We ran r2SCAN+rVV10 on SnO (Cmce) and found that its volume of the unit cell (16 atoms) is 282.6 Å³ and its volume per atom is 17.66 Å³.
We ran DFT (r2SCAN) on cubic Pd2 Yb1 (No. 227) and found that its volume of the unit cell is 444.0 Å³, its number of formula units Z is 8 and its volume per atom is 18.50 Å³.
When monoclinic Bi1 S3 Sb1 Se2 Sn2 (No. 8) is calculated with DFT (PBEsol), the volume of the unit cell is 471.9 Å³ and the number of atoms in the cell is 18.
We ran r2SCAN+U on CsFeO2 (Cmce) and found that its volume of the unit cell (32 atoms) is 633.6 Å³.